Formula  Symmetry  System  Functional  Paramagnetic gap from the DMFT optics calculation [eV]  Reflectance at a wavelength of 633 nm from dynamical mean-field theory [%]  Absorption coefficient at a wavelength of 633 nm from dynamical mean-field theory [per μm]  Ratio of DMFT to DFT optical spectral weight up to 0.5 eV [%]  DMFT solar absorptance of a flat metal surface [%]  DMFT-calculated visible light transmission (VLT) through a 10 nm layer [%]
RuSb$_{2}$O$_{6}$  P4$_{2}$/mnm  double counting: following, bands: r2scan, kelvin: 600, wavelength: 633  r2SCAN+DMFT at 600 K with no U on the anions  0.0  21  12.1  57  81  68